Simulation summary

At the DFT-r2SCAN level, BaRhIrCu [R3m] shows a states at Fermi level with spin-orbit coupling of 0.61 per eV per atom.